{"compound": "LuRh₃B₂", "space_group": "P6/mmm, no. 191", "method": "r²SCAN+rVV10", "conventional cell volume (Z = 1) [Å³]": 76.56, "volume per atom [Å³]": 12.76}